Simulation summary

amorphous Ga0.8Al0.2O1.5 on 4H-SiC | r2SCAN with hybrid band edges (remark: a learned potential made the glass) | valence band offset of 4H-SiC with respect to Ga₀.₈Al₀.₂O₁.₅: 2.715 eV
a-Sc₀.₆La₀.₄O₁.₅ on top of GaN | r2SCAN with hybrid band edges (remark: a learned potential made the glass) | valence band offset of GaN with respect to Sc₀.₆La₀.₄O₁.₅: 0.742 eV
crystalline AlW deposited on a-HfO₂ | r2SCAN with HSE06 band edges (remark: a learned potential made the glass; doubtful) | ΦBp: 4.223 eV
Au₃Sr deposited on a-HfO₂ | r2SCAN with HSE06 band edges (remark: a learned potential made the glass; doubtful) | ΦBp: 4.34 eV
Au₃Ta deposited on a-HfSiO₄ | r2SCAN with HSE06 band edges (remark: a learned potential made the glass; doubtful) | ΦBp: 4.226 eV
crystalline W₃Ir deposited on a-HfSiO₄, with 7 O/nm² at the interface | r2SCAN with HSE06 band edges (remark: a learned potential made the glass; doubtful) | ΦBp: 3.141 eV
crystalline Ni₃Tc deposited on a-HfO₂ | r2SCAN with HSE06 band edges (remark: a learned potential made the glass; doubtful) | ΦBp: 3.589 eV
Pnma Ni2Ge(100) on C2/c BiVO4(010) | r2SCAN+rVV10 with HSE06 band edges (remark: this method failed a lab check: a barrier's change between two metals on one substrate) | ΦBp: 2.81 eV
Ag₃Ir deposited on a-HfO₂ | r2SCAN with HSE06 band edges (remark: a learned potential made the glass; doubtful) | ΦBp: 3.699 eV
Co₃Ti deposited on a-SiO₂ | r2SCAN with HSE06 band edges (remark: a learned potential made the glass; doubtful) | ΦBp: 5.14 eV
a-InPrO₃ on top of GaN | r2SCAN with hybrid band edges (remark: a learned potential made the glass; 4f levels left out) | valence band offset of GaN with respect to InPrO₃: 1.013 eV
crystalline AlMo deposited on a-HfSiO₄, with 4.5 O/nm² at the interface | r2SCAN with HSE06 band edges (remark: a learned potential made the glass; doubtful) | ΦBp: 4.451 eV
Cd₃Ir deposited on a-Al₂O₃ | r2SCAN with HSE06 band edges (remark: a learned potential made the glass; doubtful) | ΦBp: 4.511 eV
Cd₃Tl deposited on a-ZrO₂ | r2SCAN with HSE06 band edges (remark: a learned potential made the glass; doubtful) | ΦBp: 4.005 eV
crystalline Nb₃Ti deposited on a-Al₂O₃ | r2SCAN with HSE06 band edges (remark: a learned potential made the glass; doubtful) | ΦBp: 4.447 eV
crystalline IrNb deposited on a-Al₂O₃ | r2SCAN with HSE06 band edges (remark: a learned potential made the glass; doubtful) | ΦBp: 3.986 eV
Pb₃Bi deposited on a-SiO₂ | r2SCAN with HSE06 band edges (remark: a learned potential made the glass; doubtful) | ΦBp: 5.334 eV
crystalline Nb₃ZrC₄ deposited on a-Al₂O₃, with 2 O/nm² at the interface | r2SCAN with HSE06 band edges (remark: a learned potential made the glass; doubtful) | ΦBp: 3.097 eV
crystalline HfC deposited on a-HfSiO₄ | r2SCAN with HSE06 band edges (remark: a learned potential made the glass; doubtful) | ΦBp: 4.105 eV
amorphous Lu0.7Al0.3O1.5 on 4H-SiC | r2SCAN with hybrid band edges (remark: a learned potential made the glass) | valence band offset of 4H-SiC with respect to Lu₀.₇Al₀.₃O₁.₅: 2.43 eV
largely disordered La₃Ru deposited on a-ZrO₂, with 2 O/nm² at the interface | r2SCAN with HSE06 band edges (remark: a learned potential made the glass; doubtful) | ΦBp: 4.415 eV
Ca3Zn on amorphous HfSiO4 | r2SCAN with HSE06 band edges (remark: a learned potential made the glass; doubtful) | ΦBp: 5.165 eV
a-Y₀.₈Zn₀.₂O₁.₄ on top of GaN | r2SCAN with hybrid band edges (remark: a learned potential made the glass) | valence band offset of GaN with respect to Y₀.₈Zn₀.₂O₁.₄: 0.94 eV
OsTa deposited on a-HfO₂ | r2SCAN with HSE06 band edges (remark: a learned potential made the glass; doubtful) | ΦBp: 3.94 eV
a-B₀.₈Ga₀.₂O₁.₅ on top of GaN | r2SCAN with hybrid band edges (remark: a learned potential made the glass) | valence band offset of GaN with respect to B₀.₈Ga₀.₂O₁.₅: 1.792 eV
TiZr deposited on a-SiO₂ | r2SCAN with HSE06 band edges (remark: a learned potential made the glass; doubtful) | ΦBp: 5.52 eV
Ni₃Ca deposited on a-Al₂O₃ | r2SCAN with HSE06 band edges (remark: a learned potential made the glass; doubtful) | ΦBp: 4.883 eV
largely disordered AgCr deposited on a-HfO₂ | r2SCAN with HSE06 band edges (remark: a learned potential made the glass; doubtful) | ΦBp: 4.18 eV
AlSi₃ deposited on a-Al₂O₃ | r2SCAN with HSE06 band edges (remark: a learned potential made the glass; doubtful) | ΦBp: 4.56 eV
a-B₀.₉Ti₀.₁O₁.₅₅ on top of GaN | r2SCAN with hybrid band edges (remark: a learned potential made the glass) | valence band offset of GaN with respect to B₀.₉Ti₀.₁O₁.₅₅: 2.573 eV
NbN (101̄0) (P6̄m2) contact to CsPbCl₃ (100) (Pm3̄m) | r2SCAN+rVV10 with HSE06 band edges (remark: this method failed a lab check: a barrier's change between two metals on one substrate) | ΦBp: -0.145 eV
Pd₃W deposited on a-HfSiO₄ | r2SCAN with HSE06 band edges (remark: a learned potential made the glass; doubtful) | ΦBp: 4.17 eV